K2CuTaSe4 in Fddd by HSE06 => calculated band gap Eg 2.39 eV
NaBa2IO6 in Fm-3m by r²SCAN => O2 release energy 3.02 eV per molecule, first-stage gravimetric O2 release capacity 12.3 %
Cu3Fe3Ge2S10 in P1 by r²SCAN => average volume per atom 19.7 Å3/atom
Mg2Pt in P-62m by r²SCAN => magnetic moment 0.00 Bohr magnetons per atom